Computed values

Within r²SCAN+rVV10, from the optical spectrum, Hg$_{3}$SbF$_{6}$ (space group P$\bar{3}$m1) is found to have a Drude plasma energy ħω_p of 3.47 eV. cubic perovskite BaMoO3 (space group Pm-3m) was studied in r²SCAN, from the optical spectrum, where its Drude plasma energy ħω_p equals 3.16 eV. D019 Mg$_{3}$Sn was studied in r²SCAN, from the optical spectrum, where its Drude plasma energy ħω_p equals 6.17 eV. BaTi$_{2}$P$_{2}$O (space group P4/mmm) was studied in r²SCAN, from the optical spectrum, where its Drude plasma energy ħω_p equals 1.70 eV.